rubidium silver fluoride Rb2AgF3 in C2/c, #15 | r²SCAN | electric field gradient Vzz at Rb: 2.84 ×10²¹ V/m² | asymmetry parameter η of the Rb EFG tensor: 0.60 | magnitude of the Rb quadrupole coupling constant: 9.18 MHz | highest-frequency Rb NQR line: 4.86 MHz | electric field gradient Vzz at Ag: 16.2 ×10²¹ V/m² | asymmetry parameter η of the Ag EFG tensor: 0.75
magnesium copper germanide Mg2Cu3Ge2 in C2/m, #12 | r²SCAN | electric field gradient Vzz at Mg: -0.13 ×10²¹ V/m² | asymmetry parameter η of the Mg EFG tensor: 0.43 | magnitude of the Mg quadrupole coupling constant: 0.626 MHz | highest-frequency Mg NQR line: 0.182 MHz | electric field gradient Vzz at Ge: 6.05 ×10²¹ V/m² | asymmetry parameter η of the Ge EFG tensor: 0.50